Computed values

Crystal; Space group; Functional; Result
hexagonal ScNi2Ga3; No. 191; DFT-r2SCAN; "mean Bader charge (Sc) 1.60 e; mean Bader charge (Ni) -0.58 e; mean Bader charge (Ga) -0.15 e"
cubic K2LaAtO6; No. 225; DFT-r2SCAN; "mean Bader charge (K) 0.86 e; mean Bader charge (La) 2.20 e; mean Bader charge (At) 3.35 e; mean Bader charge (O) -1.21 e"
Fe2RhPt6; C2/m; DFT-r2SCAN; "mean Bader charge (Fe) 0.97 e; mean Bader charge (Rh) 0.03 e; mean Bader charge (Pt) -0.33 e"
monoclinic (H3O)4(SO4)2·9H2O; No. 8; r2SCAN+rVV10; "mean Bader charge (H) 0.66 e; mean Bader charge (S) 4.06 e; mean Bader charge (O) -1.32 e"
cubic Sc2Rh6P; No. 225; DFT-r2SCAN; "mean Bader charge (Sc) 1.67 e; mean Bader charge (Rh) -0.59 e; mean Bader charge (P) 0.21 e"
orthorhombic BaCaCuGe3; No. 69; DFT-r2SCAN; "mean Bader charge (Ba) 1.23 e; mean Bader charge (Ca) 1.42 e; mean Bader charge (Cu) -0.32 e; mean Bader charge (Ge) -0.78 e"
hexagonal Ta2NbB6; No. 191; DFT-r2SCAN; "mean Bader charge (Ta) 1.54 e; mean Bader charge (Nb) 1.39 e; mean Bader charge (B) -0.74 e"
tetragonal FeRh4Ga5; No. 123; DFT-r2SCAN; "mean Bader charge (Fe) 0.05 e; mean Bader charge (Rh) -0.68 e; mean Bader charge (Ga) 0.54 e"
orthorhombic RbNiU2S4; No. 63; DFT-r2SCAN; "mean Bader charge (Rb) 0.80 e; mean Bader charge (Ni) 0.29 e; mean Bader charge (U) 1.90 e; mean Bader charge (S) -1.22 e"
orthorhombic Mg5RhPt6; No. 71; DFT-r2SCAN; "mean Bader charge (Mg) 1.62 e; mean Bader charge (Rh) -0.27 e; mean Bader charge (Pt) -1.31 e"
KAc2Cl7; R-3m; r2SCAN+rVV10; "mean Bader charge (K) 0.87 e; mean Bader charge (Ac) 2.29 e; mean Bader charge (Cl) -0.78 e"
cubic LaCu3Mn4O12; No. 204; r2SCAN+U; "mean Bader charge (La) 2.13 e; mean Bader charge (Cu) 1.23 e; mean Bader charge (Mn) 1.97 e; mean Bader charge (O) -1.14 e"